Calculated properties

According to strained cells' stresses (r²SCAN+rVV10), Y3InTe6 in Cmc21 (temperature: 900, bands: hse06, carriers: holes, doping: 19) has a longitudinal elastic modulus (AMSET input) of 73 GPa.
At the r²SCAN level, Sn incorporated on Ga or In sites at the In0.25Ga0.75As/GaAs(001) heterojunction interface (1.56×10¹⁴ cm⁻²) shows an energy difference ΔE (Ga site in the bulk-like region of GaAs minus main interfacial site) of 0.09 eV, an energy change on moving the impurity from the main interface site to the Ga site in the 7th atomic layer of GaAs of 0.07 eV, an energy relative to the main interface site (Ga site, third atomic layer of GaAs) of 0.02 eV, an energy on the Ga site in the first atomic layer of GaAs relative to the main interface site of 0.03 eV, an E(In site, 2nd In0.25Ga0.75As atomic layer) − E(main interface site) of 0.08 eV and an E(Ga site, 2nd In0.25Ga0.75As atomic layer) − E(main interface site) of 0.00 eV.
According to r²SCAN+U, tetragonal UGeMoO6 in P42nm has a ΔE_hull of 55 meV/atom and a ρ of 7.67 g/cm^3.
According to PET-OMat-S (machine-learned potential), hexagonal V2GaC in P63/mmc (+3.6% [11-20] uniaxial strain, lateral dimensions fixed) has a wavenumber of the lowest-lying optical phonon at the Brillouin zone centre (negative if imaginary) of 95.25 1/cm.
According to r²SCAN+rVV10 with HSE06 band edges, the Sn_{Sb} defect in rhombohedral Sb2Te2S in R-3m (defect formation energy minimized over growth conditions) has a ΔH_f (E_F = E_VBM + E_g/2) of 0.16 eV.
At the r²SCAN+rVV10 level, hexagonal RaCaAs2 in P-6m2 shows a density of electronic states at ε_F of 0.016 per eV per atom.
At the r²SCAN level, rhombohedral Ca2YSbO6 in R3 shows a K_0 of 143 GPa.
At the r²SCAN+U level, monoclinic Fe2TiO4 in C2/c shows a ∂E_g/∂p of -13.4 meV/GPa, a calculated V(dE_g/dV) of 2.18 eV, a calculated logarithmic volume derivative of the minimum direct bandgap of 2.53 eV, a d ln μ/d ln V of the magnetic moment μ of 0.10 and a bulk modulus of 162 GPa. Measurements on Fe2TiO4 (spinel, Fd-3m) find a bulk modulus of 121 GPa.
According to r²SCAN, monoclinic BiNiIn2S6 in P21/m (remark: The state that began with all its spins parallel has lost its moments, and lies 27 meV per spin above this order in r2SCAN+rVV10, which is far less than parallel spins do in the model. So its spins don't follow the model, and none of these values can be relied on) has a MFA critical temperature T_c of 270 K, a paramagnetic Curie temperature θ_p of -235 K and a bandwidth of spin-wave excitations of 346 meV.
According to HSE, the F_{Te} defect in orthorhombic CsHoCdTe3 in Cmcm (8f site, fractional coordinates 0, 0.38, 0.54) (remark: further charges may be stable; 4f levels left out) has a transition level ε(+/−) measured from the VBM of 1.41 eV and a transition level ε(+/−) measured down from the CBM of 0.78 eV.
According to r²SCAN+U, triclinic CuCoIrO6 in P-1 has a net magnetization of 0.0 μB per atom.
According to r²SCAN+rVV10, monoclinic Na2Pb2O3 in C2/m has a m*_h,∥c of 0.65 m_e, a m_h* (∥ b) of 2.8 m_e and a hole effective mass along a* of 29 m_e.